Simulation summary

With r2SCAN+U+rVV10, we obtain for Cu3PtO4 (Pmna) a ΔEf of -0.8 eV per atom.